With r²SCAN, we obtain for BaRh2Si2 (Fddd) a DOS(EF) of 0.55 per eV per atom.
With r2SCAN+rVV10, we obtain for monolayer ZrSe2 on Os(10-10) an unrelaxed work of separation W_sep of 1.38 J/m^2, an equilibrium interlayer distance deq of 2.29 Å, a work function Φ of the contact of 5.24 eV and a vacuum level (VL) shift due to the added sheet of -0.219 eV.
Calculations on tetragonal PrCu2Sn2 intermetallic (P4/nmm) with r²SCAN yield a 5d-projected electron count per Pr site in the occupied bands of 2.3, a normalized first moment of the occupied Pr 5d projected density of states about EF of -2.22 eV, a 3d-projected electron count per Cu site in the occupied bands of 9.7, a normalized first moment of the occupied Cu 3d projected density of states about EF of -3.38 eV, a 5s-projected electron count per Sn site in the occupied bands of 1.4 and a normalized first moment of the occupied Sn 5s projected density of states about EF of -7.73 eV.
Calculations on Cs2TlMnBr6 (Fm-3m) with HSE yield a size of the largest magnetic moment inside any manganese atomic sphere of 4.39 μB.
Calculations on NiRh4Pt4 (I4/mmm) with r²SCAN yield a Fermi-level DOS including spin-orbit effects of 1.16 per eV per atom and a cohesive energy including spin-orbit coupling of 5.16 eV per atom.
Calculations on monoclinic Pb4TiO6 (lead titanium oxide) (Cc) with r²SCAN yield a cell volume per atom of 19.0 Å^3/atom.
With HSE, we obtain for rhombohedral Rb3K2LiP2 (rubidium potassium lithium phosphide) (R-3m) a K0 of 16 GPa.
With r2SCAN+rVV10, we obtain for TaOF3 (Cmcm) a cell volume per atom of 12.8 Å^3/atom.